Simulation summary

formula, space group, method, remark, Pugh's ratio B/G, longitudinal speed of sound [km s⁻¹], transverse wave speed c_T [km s⁻¹], v_m [km s⁻¹], T_D [K], minimal lattice thermal conductivity (k_min) [W/m-K]
V14MoAl, P4/mmm, r2SCAN meta-GGA, "metallic, and in good metals electrons carry most of the heat", 4.03, 5.49, 2.37, 2.68, 334, 1.0